Simulation summary

CuAl2Te3I [Cm, #8] was studied in DD-r2SCANH with spin-orbit coupling, where its DD-r2SCANH minimum direct gap minus fundamental gap equals 0.03 eV.

indium(I) chloride (InCl) [Pnma, #62] was studied in DD-r2SCANH with spin-orbit coupling, where its DD-r2SCANH minimum direct gap minus fundamental gap equals 0.59 eV.